Crystal  Symmetry  Functional  Curie-Weiss temperature θCW [K]
Cs2IrTe3O12  #12  DFT (r2SCAN)  -25
NiSnF6  #148  r²SCAN+U  -6.5